Within DFT-r2SCAN, double perovskite Ba$_2$CaMoO$_6$ is found to have a unit cell volume of 593.2 Å³, a number of formula units Z of 4 and a volume per atom of 14.83 Å³. SnZr$_2$CGe$_2$ (space group I$\bar{4}$m2, tetragonal) was studied in DFT-r2SCAN, where its volume of the unit cell (12 atoms) equals 284.3 Å³ and its volume per atom equals 23.69 Å³. Within PET-OMat-S (machine-learned potential), LaIr$_3$GeSi (space group P6/mmm, hexagonal) is found to have a cell volume V (Z = 2) of 210.6 Å³. MoSeTe (space group R3m, rhombohedral) was studied in PBE+D3(BJ), where its volume of the unit cell (hexagonal axes) equals 195.8 Å³, its number of atoms in the cell equals 9 and its volume per atom equals 21.76 Å³.